DFT results

- tetragonal Sc$_{2}$VGaN (P4/mmm): r²SCAN energy above the convex hull 72 meV atom⁻¹, cohesive energy (E$_{coh}$) 5.18 eV atom⁻¹, electronic density of states at the Fermi level N(E$_{F}$) 0.47 per eV per atom, bare electronic specific heat coefficient γ 5.55 mJ/(mol K²), D$_{calc}$ 4.85 g/cm^3
- hexagonal Zr$_{2}$Sn (P6$_{3}$/mmc): r2SCAN, harmonic r2SCAN ratio of the top to the bottom of the first phonon gap (1 if gapless) 1, r2SCAN ZPE 27.2 meV atom⁻¹, r2SCAN vibrational entropy at 298 K 106.8 J/(mol K)
- TiNi4P2 (P42/mnm): r2SCAN, harmonic r2SCAN vibrational entropy at 298 K 178.5 J/(mol K), max. phonon frequency at q = 0 (r2SCAN, without NAC) 431 cm-1, largest imaginary phonon frequency (r2SCAN, given as negative, 0 if none) 0 cm-1, lowest zone-centre optical mode frequency calculated with r2SCAN (negative if imaginary) 115 cm-1, first moment of the normalized r2SCAN phonon density of states 239 cm-1, r2SCAN ZPE 44.4 meV atom⁻¹
- monoclinic Ge$_{3}$AsP$_{2}$ (C2/m): r2SCAN+rVV10 heat capacity at 50 K and constant volume 33.0 J/(mol K), heat capacity at 100 K and constant volume 74.4 J/(mol K), heat capacity at 200 K and constant volume 118.8 J/(mol K), heat capacity at 298 K and constant volume 133.8 J/(mol K), heat capacity at 600 K and constant volume 145.2 J/(mol K), heat capacity at 1000 K and constant volume 148.2 J/(mol K)
- monoclinic WMoN (C2/m): PBEsol+DMFT Sommerfeld coefficient 4.479 mJ/(mol K²)
- TiCuGe (P-62m): r²SCAN energy above the convex hull 25 meV atom⁻¹, cohesive energy (E$_{coh}$) 4.61 eV atom⁻¹, electronic density of states at the Fermi level N(E$_{F}$) 0.06 per eV per atom, bare electronic specific heat coefficient γ 0.42 mJ/(mol K²), D$_{calc}$ 7.03 g/cm^3
- monoclinic HfZrTiPd$_{4}$As$_{4}$ (Pm): r²SCAN energy above the convex hull 6 meV atom⁻¹, cohesive energy (E$_{coh}$) 4.90 eV atom⁻¹, electronic density of states at the Fermi level N(E$_{F}$) 0.10 per eV per atom, bare electronic specific heat coefficient γ 2.8 mJ/(mol K²), D$_{calc}$ 8.97 g/cm^3, DFT+SOC formation energy -0.845 eV atom⁻¹
- orthorhombic Sc$_{3}$Mn$_{2}$IrGe$_{3}$ (Amm2): r²SCAN energy above the convex hull 0.0 meV atom⁻¹, cohesive energy (E$_{coh}$) 4.96 eV atom⁻¹, electronic density of states at the Fermi level N(E$_{F}$) 0.44 per eV per atom, bare electronic specific heat coefficient γ 9.27 mJ/(mol K²), D$_{calc}$ 7.10 g/cm^3, DFT+SOC formation energy -0.813 eV atom⁻¹